At the r²SCAN shifted to the HSE06 gap level, orthorhombic AgCuZrS$_{3}$ [No. 63] shows a refractive index at long wavelengths of 3.11, an electronic permittivity of 9.65, a refractive index at 589 nm of 3.58, a birefringence at long wavelengths of 0.311, a birefringence at 589 nm of 0.533 and an onset of direct absorption at 1 per μm of 1.44 eV. According to r²SCAN+U shifted to the HSE06 gap, triclinic Ca$_{2}$LaMoO$_{6}$ [No. 2] has a refractive index at long wavelengths of 2.09, an electronic permittivity of 4.39, a refractive index at 589 nm of 2.13, a birefringence at long wavelengths of 0.070, a birefringence at 589 nm of 0.203 and an onset of direct absorption at 1 per μm of 1.82 eV.